Calculated properties

YSiF7 in P21 | r2SCAN meta-GGA (remark: signs depend on the cell's orientation) | linear EO (Pockels) coefficient r12 -0.79 pm/V | linear EO (Pockels) coefficient r32 -0.51 pm/V | linear EO (Pockels) coefficient r52 -0.44 pm/V | linear EO (Pockels) coefficient r61 -0.43 pm/V | linear EO (Pockels) coefficient r43 -0.32 pm/V | linear EO (Pockels) coefficient r63 -0.19 pm/V